Calculated properties

According to r2SCAN+rVV10, the Y3Ge4(001)/MgO2H2(0001) interface has a shortest distance across of 2.13 Å and an interface dipole of 2.78 eV.
According to PET-MAD-S 1.6 (machine-learned potential), hexagonal RbZnSb (space group P63/mmc) has a lowest optical phonon at the zone centre (negative if imaginary) of 37.87 cm⁻¹, a mean lattice thermal conductivity at 300 K of 3.096 W/(m K), a lattice thermal conductivity across the c axis at 300 K of 4.085 W/(m K), a lattice thermal conductivity along the c axis at 300 K of 1.118 W/(m K) and a mean lattice thermal conductivity at 300 K with a single isotope of each element of 3.169 W/(m K).
At the r2SCAN+rVV10 level, the Hf(0001)/BaSrTi2O6(100) [perovskite (110)] interface shows a shortest distance across of 2.09 Å and an interface dipole of 0.85 eV.
According to PBEsol, tetragonal SrCuS2 (space group P4/mmm) has a density of states within about 0.2 eV of the Fermi level of 0.283 states/eV per atom and a mean Fermi velocity of 6.762 10⁵ m/s.
At the r2SCAN level, Rb3NaCr2O8 (space group P-3m1) shows a calculated band gap of 3.36 eV.
At the r2SCAN level, orthorhombic Ba2AgAu3 (space group Fmmm) shows a field gradient Vzz (Ag) of 11.4 ×10²¹ V/m² and a field gradient's asymmetry (Ag) of 0.01.
At the PBEsol level, tetragonal MgSc2Zr (space group P4/mmm) shows a volume of 22.8 Å³/atom.
At the r2SCAN+U level, monoclinic Ca2Cr2O7 (space group C2/m) shows an electrons per atom (filled shells, Cr 3d) of 3.9, a band centre from the valence band top (filled shells, Cr 3d) of -4.84 eV, an electrons per atom (filled shells, O 2p) of 4.9 and a band centre from the valence band top (filled shells, O 2p) of -3.89 eV.
At the r2SCAN level, triclinic NaNpTe2O8 (space group P-1) shows a distance to the next valence band of 0.49 eV.
At the r2SCAN+rVV10 level, monoclinic Cr3MoSe8 (space group Pm) shows a nearest neighbours (Cr–Se) of 2.46 Å and a nearest neighbours (Mo–Se) of 2.51 Å.
At the r2SCAN level, orthorhombic Sr3TeO4I2 (space group Amm2) shows a mean Bader charge (Sr) of 1.60 e, a mean Bader charge (Te) of 2.25 e, a mean Bader charge (I) of -0.80 e and a mean Bader charge (O) of -1.36 e.
According to r2SCAN+rVV10, BaPtS2 (space group Cmcm) has a shear modulus of 16.6 GPa, a Young's modulus of 44.7 GPa, a Poisson ratio of 0.34, a density of 6.47 g/cm³, a hydrostatic bulk modulus of 46.8 GPa and a universal anisotropy index of 3.9.
According to r2SCAN+rVV10, monoclinic C2H6BaN4O5 (space group P21/c) has an elastic constant (C46) of -0.1 GPa.
According to r2SCAN+D3(BJ), Ga7AlSe5S3 (space group P3m1) (+2.25% shear strain between [1-100] and [11-20]) has a hole mass (harmonic mean over directions) of 0.424 m_e, an energy relative to the unstrained cell of 1.452 meV/atom and a shear stress of 0.917 GPa.
According to r2SCAN, cubic Ac2UNpN6 (space group Fm-3m) has a calculated least direct gap of 1.13 eV and a calculated band gap with spin-orbit coupling of 0.34 eV.
According to HSE06, orthorhombic LaLuS3 (space group Pnma) has a formation energy of -2.37 eV/atom.
According to r2SCAN, orthorhombic KIn(TeO3)2 (space group Pnma) has a static dielectric constant of 8.6.
According to r2SCAN+U and HSE06, monoclinic Sc2Ti4O9 (space group Cc) (remark: signs depend on the cell's orientation) has a piezoelectric stress coefficient (e31) of -0.22 C/m², a piezoelectric stress coefficient (e32) of 0.13 C/m², a piezoelectric stress coefficient (e33) of 0.17 C/m² and a piezoelectric stress coefficient (e35) of 0.06 C/m².
At the r2SCAN+rVV10 level, rhombohedral Cs8OI3Br3 (space group R-3m) shows a mean Bader charge (Cs) of 0.80 e, a mean Bader charge (O) of -1.48 e, a mean Bader charge (I) of -0.81 e and a mean Bader charge (Br) of -0.84 e.
According to r2SCAN, orthorhombic Ni2TeSe (space group Amm2) has a calculated band gap with spin-orbit coupling of 0.00 eV.
At the HSE06 level, electrons trapped by the film itself in AsSe glass (atomic ratio As:Se = 40:60) (remark: this method missed its lab check; a learned potential made the glass) shows a standard deviation over sites of the vertical level above valence band (charge -1 to -2) of 0.19 eV.
According to r2SCAN+rVV10, the TaSi2(0001)/MoSe2(0001) interface has a shortest distance across of 2.75 Å and an interface dipole of -0.09 eV.
According to HSE06, Pm_Sr in tetragonal SrZnAsF (space group P4/nmm) (remark: further charges may be stable; 4f levels left out) has a transition level above valence band (+1/0) of 1.49 eV and a transition level below conduction band (+1/0) of 0.01 eV.
According to r2SCAN+rVV10, monoclinic C3H7N4Cl (space group C2/c) has a distance to the next valence band of 0.00 eV.